MS-PBEl predicts that Y4P2TeSe (C2/m) (remark: doubtful: it includes the strain energy of another functional's geometry) has an enthalpy of formation of -1.8 eV per atom.

r²SCAN gives EuAt2·2H2O (C2/c) an enthalpy of formation of -1.2 eV per atom.